cubic GeTe (space group Fm-3m) was studied in SCAN, where its cell volume V (8 atoms) equals 207.3 Å³.

Within EAM (force field), MoAg (space group P2<sub>1</sub>/m) (remark: doubtful) is found to have a cell volume V (Z = 2) of 69.87 Å³.

Within DFT-PBEsol, CdCu<sub>3</sub>S<sub>4</sub> (space group Amm2) is found to have a unit cell volume of 308.3 Å³, a number of atoms in the cell of 16 and a volume per atom of 19.27 Å³.

Within DFT (r2SCAN), Co2Ni2GeSi (space group P4mm) (remark: doubtful) is found to have a unit cell volume of 69.38 Å³ and a number of atoms in the cell of 6.

Within r²SCAN+rVV10, YSiTe<sub>3</sub> (space group P-31m) is found to have a volume of the unit cell of 333.4 Å³ and a number of formula units Z of 2.

KBiO<sub>3</sub> (space group R-3c) was studied in DFT-PBEsol, where its unit cell volume (hexagonal axes) equals 442.0 Å³ and its number of atoms in the cell equals 30.

LiVB<sub>4</sub> (space group P6/mmm) was studied in DFT (r2SCAN), where its cell volume equals 101.2 Å³ and its number of atoms in the cell equals 12.

Within PET-OMat-S (machine-learned potential), CaZnGe (space group Cmcm) is found to have a cell volume V of 261.3 Å³, a number of atoms in the cell of 12 and a volume per atom of 21.78 Å³.